DFT results

Crystal	Space group	System	Functional	Remark	Result
LiBiSn$_{2}$Se$_{4}$	#10	-	r²SCAN+rVV10	-	interband imaginary permittivity ε″ at 3 eV 17; interband imaginary permittivity ε″ at 5 eV 6.7
Ba$_{3}$Al$_{2}$(HPO$_{3}$)$_{6}$	#148	-	DFT (r2SCAN)	-	per-atom electron population of the occupied Ba(5p) states 5.9; occupied Ba 5p band center relative to the valence band maximum -9.84 eV; per-atom electron population of the occupied Al(3p) states 0.8; occupied Al 3p band center relative to the valence band maximum -5.29 eV; per-atom electron population of the occupied H(1s) states 1.1; occupied H 1s band center relative to the valence band maximum -3.69 eV
La$_{5}$In	#65	-	DFT (r2SCAN)	-	ρλ figure of merit along the worst transport axis 18.8 ×10⁻¹⁶ Ω m²
SrLi2Au2Al2	R-3m	on the lattice of SrMg2Au2Al2	hybrid DFT (HSE06)	-	elastic modulus C$_{33}$ 21.32 GPa; elastic modulus C$_{44}$ 3.28 GPa; VRH Poisson's ratio 0.364; v$_{L}$ (polycrystal) 2.666 km/s; transverse wave speed c$_{T}$ in a polycrystalline solid 1.234 km/s; Debye temperature from elastic wave velocities 146.4 K
MgSn$_{2}$O$_{5}$	#63	Sn interstitial	r²SCAN with HSE06 band edges	further charges may be stable	ε(1+/2+) − E$_{v}$ 3.41 eV; E$_{c}$ − ε(1+/2+) 0.19 eV; ε(0/1+) − E$_{v}$ 3.55 eV; E$_{c}$ − ε(0/1+) 0.05 eV
K$_{14}$ZnGe$_{16}$	#31	-	DFT (r2SCAN)	-	E$_{f}$ -0.27 eV atom⁻¹
Sc$_{2}$Fe$_{3}$Ga	#166	-	DFT (r2SCAN)	-	principal component of the electric field gradient at the scandium site -0.44 ×10²¹ V/m²; asymmetry parameter of the electric field gradient at Sc 0.00; abs(C$_{Q}$) for Sc 2.35 MHz; highest-frequency Sc NQR line 0.503 MHz; principal component of the electric field gradient at the iron site -6.07 ×10²¹ V/m²; asymmetry parameter of the electric field gradient at Fe 0.29
chalcopyrite silver indium telluride	-	Bi-on-In substitution, 1 in every 10 substituted	hybrid DFT (HSE06)	-	energy of substitution 1.31 eV